DFT results

With DFT-r2SCAN, we obtain for Rh3PrC (Pm-3m) a states at the Fermi level per eV per atom of its element (Pr 5d) of 0.026, a states at the Fermi level per eV per atom of its element (Rh 4d) of 0.17 and a states at the Fermi level per eV per atom of its element (C 2p) of 0.11.
Calculations on vanadium diphosphide (VP2) (C2/m) with DFT-r2SCAN yield a states at the Fermi level per eV per atom of its element (V 3d) of 0.24 and a states at the Fermi level per eV per atom of its element (P 3p) of 0.033.
Calculations on AlRu4Ti3 (Pmmm) with DFT-r2SCAN yield a states at the Fermi level per eV per atom of its element (Ti 3d) of 0.24, a states at the Fermi level per eV per atom of its element (Ru 4d) of 0.20 and a states at the Fermi level per eV per atom of its element (Al 3p) of 0.23.
With r²SCAN+rVV10, we obtain for Na3PoS2 (Ibam) a states at the Fermi level per eV per atom of its element (Po 6p) of 1.11 and a states at the Fermi level per eV per atom of its element (S 3p) of 0.55.
With DFT-r2SCAN, we obtain for Ni3La2P4 (P-4m2) a states at the Fermi level per eV per atom of its element (La 5d) of 0.27, a states at the Fermi level per eV per atom of its element (La 4f) of 0.088, a states at the Fermi level per eV per atom of its element (Ni 3d) of 0.52 and a states at the Fermi level per eV per atom of its element (P 3p) of 0.24.
With DFT-r2SCAN, we obtain for Pd15Fe4V (P4/mmm) a states at the Fermi level per eV per atom of its element (V 3d) of 1.65, a states at the Fermi level per eV per atom of its element (Fe 3d) of 0.32 and a states at the Fermi level per eV per atom of its element (Pd 4d) of 0.41.
With DFT-r2SCAN, we obtain for Ni6Si5 (P21/m) a states at the Fermi level per eV per atom of its element (Ni 3d) of 0.15 and a states at the Fermi level per eV per atom of its element (Si 3p) of 0.12.